At the r2SCAN+SOC level, TiIr2Cu (P4/mmm) shows a volume of the unit cell of 54.80 Å³ and a number of atoms in the cell of 4.
According to DFT-r2SCAN, InAlN2 (Pna21) has a volume of the unit cell of 203.5 Å³ and a number of formula units Z of 4.
At the DFT-PBEsol level, vacancy-ordered double perovskite Cs2HfCl6 shows a volume of the unit cell (36 atoms) of 1107 Å³.
According to DFT-r2SCAN, VPt3 (Pm-3m) has a volume of the unit cell of 59.37 Å³ and a number of formula units Z of 1.